crystal	space group	system	theory	result
Mg<sub>2</sub>Sn<sub>3</sub>	#74	-	r²SCAN	ε<sub>2</sub> at 0.5 eV excluding the intraband (Drude) term 119; ε<sub>2</sub> at 0.75 eV excluding the intraband (Drude) term 69; ε<sub>2</sub> at 1 eV excluding the intraband (Drude) term 37; ε<sub>2</sub> at 1.25 eV excluding the intraband (Drude) term 18; ε<sub>2</sub> at 1.5 eV excluding the intraband (Drude) term 11; ε<sub>2</sub> at 2 eV excluding the intraband (Drude) term 5.0
CuHg2AlTe4	I-4	temperature: 300, bands: hse06, carriers: holes, doping: 19	r²SCAN's bands fitted to HSE06's (with spin-orbit coupling)	band gap used in the calculation (HSE06 with spin-orbit coupling) 0.80 eV
CaMg<sub>4</sub>Ir	#51	Co<sub>Ir</sub> center, sublattice concentration 1/4	PBEsol+DMFT	largest long-lived d-shell local moment in the paramagnetic state 0.268 μB; highest instantaneous on-site magnetic moment of the d electrons 1.271 μB
Hg<sub>3</sub>CdS<sub>4</sub>	#121	-	r²SCAN+rVV10	F<sub>vib</sub>(50 K) 26 meV atom⁻¹; F<sub>vib</sub>(100 K) 18 meV atom⁻¹; F<sub>vib</sub>(200 K) -11 meV atom⁻¹; F<sub>vib</sub>(298 K) -50 meV atom⁻¹; F<sub>vib</sub>(600 K) -214 meV atom⁻¹; F<sub>vib</sub>(1000 K) -490 meV atom⁻¹
WMoO6	P21/m	(001) surface	r²SCAN+U+rVV10	surface semi-local DFT ionization potential (IP) 8.86 eV; surface electron affinity (semilocal DFT) 6.89 eV
CaLa<sub>2</sub>Pt	#160	-	r²SCAN	volume-specific absorption cross-section σ<sub>abs</sub>/V of a small sphere in H₂O (400–700 nm) 38 μm²/μm³; volume-specific absorption cross-section σ<sub>abs</sub>/V of a small sphere in H₂O (700–1350 nm) 6.7 μm²/μm³
C<sub>20</sub>H<sub>16</sub>Cl<sub>2</sub>N<sub>4</sub>O<sub>8</sub>Pt	#2	-	r²SCAN+rVV10	main component V<sub>zz</sub> of the EFG tensor at Cl 0.62 ×10²¹ V/m²; quadrupole asymmetry parameter for chlorine 0.59; Cl quadrupolar coupling magnitude 1.23 MHz; max. NQR freq. (Cl) 0.647 MHz
Sr<sub>2</sub>Pd<sub>4</sub>Zn<sub>3</sub>In	#115	Va<sub>Sr</sub> (q = 0) center, supercell of 30 atoms	HSE	electronic density of states near the Fermi level (within about 0.4 eV) 0.302 states/eV per atom